First-principles data

[r2SCAN+rVV10] NbV2S6 (#12): bulk modulus = 35 GPa